We ran r2SCAN shifted to the HSE06 gap on KCa2Ta3O10 (P4/mmm) and found that its ordinary-ray index of refraction at a wavelength of 589 nm is 1.95 and its refractive index for 589 nm light polarised parallel to the c-axis is 2.00. We ran HSE06 + spin-orbit coupling on the Ge/ZnMgS (18.75% Zn) interface, pseudomorphic on GaAs(110) (remark: this method failed a lab check: barrier for electrons) and found that its CBO (Zn0.1875Mg0.8125S relative to Ge) is 0.405 eV. We ran r²SCAN on HgPb3Se2Te2 (Cmmm) and found that its first-shell Te bond distance (max.) is 3.258 Å. We ran r²SCAN on a (10-10) slab of PbSb2O6-type SrSb2O6 (terminated by a half layer of SrO2 over Sb) and found that its outward relaxation of surface O atoms relative to the slab center is 0.00 Å and its outward relaxation of surface Sr atoms relative to the slab center is -0.14 Å.